Compound, Functional, Work of separation per unit area [J m-2], d_min (film–substrate) [Å], Interface dipole Δ [eV]
cubic SrZrO₃(110) on CdSiAs₂(101), r2SCAN+rVV10, 0.69, 2.19, -0.49
NdN(100) on AlGaN₂(010) [wurtzite (10-10)], r2SCAN+rVV10, 1.33, 2.02, -1.77